Formula  Space group  Case  Method  Remark  Result
In8Al24SbP31  R3m  -  r2SCANh  -  formation energy per atom -0.65 eV per atom
CaAg₂Te₂  No. 164  -  r2SCAN meta-GGA  -  harmonic mean of the directional hole effective masses 0.286 mₑ; Hill-averaged shear modulus G_H 15.94 GPa; polycrystalline Young's modulus (Hill) 42.91 GPa; single-crystal elastic constant C11 72.14 GPa; single-crystal elastic constant C12 35.41 GPa
Cs2Na2CeO4  C2/m  -  r2SCAN meta-GGA  -  shortest Na–O bond length 2.20 Å; shortest Ce–O bond length 2.23 Å; shortest Cs–O bond length 3.04 Å
Ag₂GeTe₂S  No. 36  at 3 GPa  PET-OMat-S+D3(BJ) (machine-learned potential)  without LO-TO splitting  highest Γ-point phonon frequency 341 1/cm